{"formula": "Cu3NS4", "sg": "I-42m", "xc": "hybrid DFT (HSE06)", "cell volume V (16 atoms) [Å³]": 251.4, "volume per atom [Å³]": 15.71}
{"formula": "TaOBr2", "sg": "C2/m", "xc": "vdW-DF-cx", "cell volume V (Z = 4) [Å³]": 364.3, "volume per atom [Å³]": 22.77}
{"formula": "C4 Si3 Sn1", "sg": "P3m1", "xc": "LAK", "cell volume V [Å³]": 95.05, "number of formula units Z": 1}
{"formula": "Au2 Pt1 Ti1", "sg": "P4/mmm", "xc": "LAK", "remark": "doubtful: it relaxed to a cell whose proportions differ from the given one's by over 8%", "cell volume V (4 atoms) [Å³]": 70.52}
{"formula": "RuRhTi2", "sg": "P4/mmm", "xc": "DFT-PBEsol", "cell volume V (Z = 1) [Å³]": 57.04, "volume per atom [Å³]": 14.26}
{"formula": "Tl2Cu2SnTe4", "sg": "Ibam", "xc": "hybrid DFT (HSE06)", "cell volume V [Å³]": 1112, "number of formula units Z": 4}
{"formula": "Pd3 Si1", "sg": "Pm-3m", "xc": "MACE-MPA-0 (machine-learned potential)", "cell volume V (Z = 1) [Å³]": 58.24, "volume per atom [Å³]": 14.56}
{"formula": "Ga1 La6 Si2", "sg": "P-62m", "xc": "r²SCAN+rVV10", "cell volume V (Z = 1) [Å³]": 259.5}
{"formula": "Hf1 Ru4 Si4 Sr1", "sg": "C2/m", "xc": "PET-MAD-S 1.6 (machine-learned potential)", "cell volume V (20 atoms) [Å³]": 326.0}
{"formula": "Al1 Bi2 I1 S4", "sg": "C2/m", "xc": "PET-MAD-S 1.6 (machine-learned potential)", "cell volume V [Å³]": 417.7, "number of formula units Z": 2}
{"formula": "Ba2 Mg5 Pb3", "sg": "P-4m2", "xc": "DFT (r2SCAN)", "cell volume V [Å³]": 304.1, "number of formula units Z": 1}
{"formula": "Pd3V4Te16", "sg": "C2/m", "xc": "r²SCAN+rVV10", "cell volume V (46 atoms) [Å³]": 1201}
{"formula": "ZrMo2Cr", "sg": "P2/m", "xc": "DFT-PBE", "cell volume V [Å³]": 64.68, "number of atoms in the cell": 4, "volume per atom [Å³]": 16.17}
{"formula": "Mn1 Ni9 Pt2", "sg": "P-3m1", "xc": "PET-OMat-S (machine-learned potential)", "cell volume V [Å³]": 142.4, "number of atoms in the cell": 12}
{"formula": "Ni1 Pt1 Si1", "sg": "F-43m", "xc": "DFT-PBE", "cell volume V (Z = 4) [Å³]": 176.8}
{"formula": "Ta3NbC4", "sg": "Pmm2", "xc": "DFT (LDA)", "cell volume V (8 atoms) [Å³]": 88.97, "volume per atom [Å³]": 11.12}
{"formula": "As1 Cd1 In1 Mg1 Se2", "sg": "P3m1", "xc": "DFT (r2SCAN)", "cell volume V (6 atoms) [Å³]": 167.5}
{"formula": "Co8 Ru1", "sg": "I4/mmm", "xc": "DFT-PBEsol", "cell volume V (Z = 2) [Å³]": 194.2}
{"formula": "Lu2 O6 Te1", "sg": "P2₁2₁2", "xc": "r²SCAN+rVV10", "cell volume V (18 atoms) [Å³]": 234.5}
{"formula": "La2PbI2", "sg": "R-3m", "xc": "HSE06+D3", "cell volume V (hexagonal axes) [Å³]": 613.9, "number of formula units Z": 3}
{"formula": "Co1 Ge1 Pt1 Si1", "sg": "Pmm2", "xc": "DFT-PBE", "cell volume V [Å³]": 55.76, "number of atoms in the cell": 4}
{"formula": "Na2LiSb", "sg": "P63/mmc", "xc": "DFT (r2SCAN)", "cell volume V (Z = 2) [Å³]": 205.6, "volume per atom [Å³]": 25.70}
{"formula": "Ca1 Re1 S6 Sr2", "sg": "I4/m", "xc": "DFT-PBEsol", "cell volume V (Z = 2) [Å³]": 452.9}
{"formula": "Ir3 La3 O11", "sg": "Pn-3", "xc": "DFT (r2SCAN)", "cell volume V [Å³]": 857.5, "number of formula units Z": 4, "volume per atom [Å³]": 12.61}
{"formula": "Al1 Ge1 Mn6 Ti4", "sg": "R-3m", "xc": "DFT (r2SCAN)", "cell volume V (hexagonal axes) [Å³]": 521.6, "number of formula units Z": 3, "volume per atom [Å³]": 14.49}
{"formula": "trigonal BaSi2", "sg": "P-3m1", "xc": "r²SCAN+D3(BJ)", "cell volume V (3 atoms) [Å³]": 75.79, "volume per atom [Å³]": 25.26}
{"formula": "Cu2 O4 Sr1", "sg": "Pmna", "xc": "DFT-PBEsol", "cell volume V (Z = 2) [Å³]": 189.6}
{"formula": "Fe1 La2 Mn1 O6", "sg": "R-3", "xc": "PET-OMat-S (machine-learned potential)", "cell volume V (hexagonal axes) [Å³]": 373.5, "number of atoms in the cell": 30}
{"formula": "Fe6 Ge6 Hf1", "sg": "P6/mmm", "xc": "DFT-PBE", "cell volume V (13 atoms) [Å³]": 179.7, "volume per atom [Å³]": 13.82}
{"formula": "Fe1 Ta3", "sg": "P4/mmm", "xc": "hybrid DFT (HSE06)", "cell volume V [Å³]": 66.68, "number of atoms in the cell": 4}
{"formula": "Al2 Pb1 Rb2 Sn1", "sg": "P4mm", "xc": "DFT (r2SCAN)", "cell volume V (Z = 1) [Å³]": 197.8, "volume per atom [Å³]": 32.97}
{"formula": "Ga2 S2 Te1", "sg": "I4₁md", "xc": "DFT-PBEsol", "cell volume V [Å³]": 502.4, "number of atoms in the cell": 20, "volume per atom [Å³]": 25.12}